Calculated properties

When C10H9BrN4S [P-1, #2] is calculated with r2SCAN+rVV10, the avg. Bader charge (C) is 0.22 e, the avg. Bader charge (H) is 0.12 e, the avg. Bader charge (N) is -0.82 e, the avg. Bader charge (S) is -0.02 e and the avg. Bader charge (Br) is -0.05 e.